{"formula": "Al4GaSb2N3", "sg": "C2, No. 5", "xc": "PBEsol", "unit cell volume [Å³]": 324.4, "number of formula units Z": 2, "volume per atom [Å³]": 16.22}
{"formula": "C14 Ru2Gd", "xc": "MACE-MPA-0 (a learned potential that was trained on PBE), at its own relaxed structure and not DFT's", "unit cell volume [Å³]": 217.3, "number of atoms in the cell": 12}
{"formula": "CaBa3S4", "sg": "I4/mmm, No. 139", "xc": "PBEsol", "unit cell volume [Å³]": 474.0, "number of formula units Z": 2}
{"formula": "Cd2BaO3", "sg": "Immm, No. 71", "xc": "WC", "unit cell volume [Å³]": 191.2, "number of formula units Z": 2}
{"formula": "BiNa2Rb", "sg": "Pmmn, No. 59", "xc": "vdW-DF-cx", "remark": "doubtful: it relaxed to a cell whose proportions differ from the given one's by over 8%", "unit cell volume (8 atoms) [Å³]": 301.1}
{"formula": "AuPd6Fe5", "sg": "Immm, No. 71", "xc": "r²SCAN", "unit cell volume (Z = 2) [Å³]": 340.1}
{"formula": "SrSiO3", "sg": "Cm, No. 8", "xc": "PBE", "unit cell volume (30 atoms) [Å³]": 458.4}
{"formula": "hexagonal LaCl3", "sg": "P6_3/m, No. 176", "xc": "SevenNet-0 (machine-learned potential)", "unit cell volume [Å³]": 218.9, "number of formula units Z": 2, "volume per atom [Å³]": 27.36}
{"formula": "SnH2", "sg": "Fm-3m, No. 225", "xc": "PBEsol", "unit cell volume [Å³]": 146.7, "number of atoms in the cell": 12}
{"formula": "CuPo", "sg": "F-43m, No. 216", "xc": "r2SCAN+SOC", "unit cell volume (8 atoms) [Å³]": 224.6}
{"formula": "MgNi2Sb", "sg": "Fm-3m", "xc": "WC", "unit cell volume [Å³]": 230.7, "number of atoms in the cell": 16}
{"formula": "CaSrSSe", "sg": "R3m, No. 160", "xc": "PBEsol", "unit cell volume (hexagonal axes) [Å³]": 312.0, "number of formula units Z": 3}
{"formula": "IrU", "sg": "Cmcm, No. 63", "xc": "r²SCAN", "unit cell volume (8 atoms) [Å³]": 169.6}
{"formula": "CsCl-type InPd", "xc": "r²SCAN", "unit cell volume (2 atoms) [Å³]": 34.88}
{"formula": "Ga3Hf", "sg": "Fmmm, No. 69", "xc": "r²SCAN", "unit cell volume [Å³]": 268.6, "number of formula units Z": 4}
{"formula": "C15 HfW2", "sg": "Fd-3m", "xc": "PBEsol", "unit cell volume [Å³]": 428.9, "number of atoms in the cell": 24, "volume per atom [Å³]": 17.87}
{"formula": "PbCdSe2", "sg": "P3m1, No. 156", "xc": "PET-OMat-S (machine-learned potential)", "unit cell volume [Å³]": 139.7, "number of formula units Z": 1}
{"formula": "rutile MnF2", "sg": "P42/mnm", "xc": "revPBE+D3", "remark": "D3 may have made this false", "unit cell volume [Å³]": 80.46, "number of atoms in the cell": 6, "volume per atom [Å³]": 13.41}
{"formula": "MnFe2", "sg": "C2/m", "xc": "MEAM (force field)", "unit cell volume (Z = 2) [Å³]": 72.03}
{"formula": "Ca4SbI5", "sg": "C2/m", "xc": "r2SCAN+rVV10", "unit cell volume [Å³]": 756.4, "number of atoms in the cell": 20, "volume per atom [Å³]": 37.82}
{"formula": "InCoIrSc", "sg": "F-43m, No. 216", "xc": "r²SCAN", "unit cell volume (16 atoms) [Å³]": 251.5}
{"formula": "SnPo", "sg": "F-43m, No. 216", "xc": "PBEsol+SOC", "unit cell volume (Z = 4) [Å³]": 376.9}
{"formula": "MoVNb2", "sg": "F-43m, No. 216", "xc": "PBEsol", "unit cell volume [Å³]": 251.0, "number of formula units Z": 4}
{"formula": "Cd3ScC", "sg": "Pm-3m, No. 221", "xc": "PBE", "unit cell volume [Å³]": 100.5, "number of atoms in the cell": 5, "volume per atom [Å³]": 20.10}